Simulation summary

crystal  symmetry  system  functional  result
η-AuSn$_{4}$  #68  -  G0W0@r²SCAN  G0W0 quasiparticle lifetime of electrons 2 eV above the Fermi level 13.1 fs; inelastic mean free path (IMFP) of 2 eV electrons from G₀W₀ 10.5 nm; inelastic mean free path (IMFP) of 5 eV electrons from G₀W₀ 1.7 nm; hot-hole lifetime at 2 eV (G0W0) 9.5 fs; G0W0 hole inelastic mean free path at 2 eV 8.1 nm
CuIn  #191  -  G0W0@r²SCAN  G0W0 quasiparticle lifetime of electrons 2 eV above the Fermi level 14.6 fs; inelastic mean free path (IMFP) of 2 eV electrons from G₀W₀ 14.6 nm; inelastic mean free path (IMFP) of 5 eV electrons from G₀W₀ 3.5 nm; hot-hole lifetime at 2 eV (G0W0) 13.5 fs; G0W0 hole inelastic mean free path at 2 eV 8.5 nm
Ti$_{2}$Si  #139  -  G0W0@r²SCAN  G0W0 quasiparticle lifetime of electrons 2 eV above the Fermi level 3.9 fs; inelastic mean free path (IMFP) of 2 eV electrons from G₀W₀ 1.0 nm; inelastic mean free path (IMFP) of 5 eV electrons from G₀W₀ 0.5 nm; hot-hole lifetime at 2 eV (G0W0) 3.0 fs; G0W0 hole inelastic mean free path at 2 eV 0.9 nm
ScTe  R-3m  -  G0W0@r²SCAN  G0W0 quasiparticle lifetime of electrons 2 eV above the Fermi level 1.7 fs; inelastic mean free path (IMFP) of 2 eV electrons from G₀W₀ 0.4 nm; inelastic mean free path (IMFP) of 5 eV electrons from G₀W₀ 0.5 nm; hot-hole lifetime at 2 eV (G0W0) 13.4 fs; G0W0 hole inelastic mean free path at 2 eV 6.4 nm
V$_{5}$ReH$_{3}$  #8  start: r²SCAN  G0W0@r²SCAN  G0W0 quasiparticle lifetime of electrons 2 eV above the Fermi level 8.4 fs; inelastic mean free path (IMFP) of 2 eV electrons from G₀W₀ 1.7 nm; hot-hole lifetime at 2 eV (G0W0) 6.3 fs; G0W0 hole inelastic mean free path at 2 eV 1.0 nm; inelastic mean free path (IMFP) of 5 eV electrons from G₀W₀ 0.7 nm
La$_{4}$Sb$_{3}$S  #13  -  G0W0@r²SCAN  G0W0 quasiparticle lifetime of electrons 2 eV above the Fermi level 9.1 fs; inelastic mean free path (IMFP) of 2 eV electrons from G₀W₀ 0.3 nm; inelastic mean free path (IMFP) of 5 eV electrons from G₀W₀ 0.5 nm; hot-hole lifetime at 2 eV (G0W0) 8.8 fs; G0W0 hole inelastic mean free path at 2 eV 1.67 nm
Ti$_{3}$ZnN  #221  -  G0W0@r²SCAN  G0W0 quasiparticle lifetime of electrons 2 eV above the Fermi level 2.8 fs; inelastic mean free path (IMFP) of 2 eV electrons from G₀W₀ 0.5 nm; inelastic mean free path (IMFP) of 5 eV electrons from G₀W₀ 0.4 nm; hot-hole lifetime at 2 eV (G0W0) 4.6 fs; G0W0 hole inelastic mean free path at 2 eV 1.3 nm
ZnIn  #194  -  G0W0@r²SCAN  G0W0 quasiparticle lifetime of electrons 2 eV above the Fermi level 12.0 fs; inelastic mean free path (IMFP) of 2 eV electrons from G₀W₀ 16.4 nm; inelastic mean free path (IMFP) of 5 eV electrons from G₀W₀ 3.6 nm; hot-hole lifetime at 2 eV (G0W0) 9.0 fs; G0W0 hole inelastic mean free path at 2 eV 10.1 nm
TiMo$_{2}$  #139  -  G0W0@r²SCAN  G0W0 quasiparticle lifetime of electrons 2 eV above the Fermi level 10.9 fs; inelastic mean free path (IMFP) of 2 eV electrons from G₀W₀ 5.6 nm; inelastic mean free path (IMFP) of 5 eV electrons from G₀W₀ 1.0 nm; hot-hole lifetime at 2 eV (G0W0) 5.1 fs; G0W0 hole inelastic mean free path at 2 eV 1.4 nm
Ca$_{5}$Ge$_{3}$  #140  start: r²SCAN  G0W0@r²SCAN  G0W0 quasiparticle lifetime of electrons 2 eV above the Fermi level 7.4 fs; inelastic mean free path (IMFP) of 2 eV electrons from G₀W₀ 1.4 nm; hot-hole lifetime at 2 eV (G0W0) 2.5 fs; G0W0 hole inelastic mean free path at 2 eV 0.8 nm; inelastic mean free path (IMFP) of 5 eV electrons from G₀W₀ 0.3 nm
TiWC$_{2}$  #194  -  G0W0@r²SCAN  G0W0 quasiparticle lifetime of electrons 2 eV above the Fermi level 10.7 fs; inelastic mean free path (IMFP) of 2 eV electrons from G₀W₀ 3.6 nm; inelastic mean free path (IMFP) of 5 eV electrons from G₀W₀ 0.9 nm; hot-hole lifetime at 2 eV (G0W0) 14.1 fs; G0W0 hole inelastic mean free path at 2 eV 8.3 nm
HfGe  #63  -  G0W0@r²SCAN  G0W0 quasiparticle lifetime of electrons 2 eV above the Fermi level 11.2 fs; inelastic mean free path (IMFP) of 2 eV electrons from G₀W₀ 7.0 nm; inelastic mean free path (IMFP) of 5 eV electrons from G₀W₀ 1.1 nm; hot-hole lifetime at 2 eV (G0W0) 10.6 fs; G0W0 hole inelastic mean free path at 2 eV 4.4 nm
Sr$_{2}$Ga$_{3}$Al  #187  -  G0W0@r²SCAN  G0W0 quasiparticle lifetime of electrons 2 eV above the Fermi level 4.6 fs; inelastic mean free path (IMFP) of 2 eV electrons from G₀W₀ 2.9 nm; inelastic mean free path (IMFP) of 5 eV electrons from G₀W₀ 1.13 nm; hot-hole lifetime at 2 eV (G0W0) 2.0 fs; G0W0 hole inelastic mean free path at 2 eV 1.4 nm
Mg$_{2}$Re$_{4}$Si$_{5}$  #72  start: r²SCAN  G0W0@r²SCAN  G0W0 quasiparticle lifetime of electrons 2 eV above the Fermi level 7.2 fs; inelastic mean free path (IMFP) of 2 eV electrons from G₀W₀ 1.6 nm; hot-hole lifetime at 2 eV (G0W0) 7.5 fs; G0W0 hole inelastic mean free path at 2 eV 1.7 nm; inelastic mean free path (IMFP) of 5 eV electrons from G₀W₀ 1.1 nm